{"compound": "Sr3Tl2I8", "space_group": "C2/m", "method": "r²SCAN+rVV10", "volume [Å³ per atom]": 47.9}
{"compound": "Ta4RhSn", "space_group": "I422", "method": "HSE12s", "volume [Å³ per atom]": 18.1}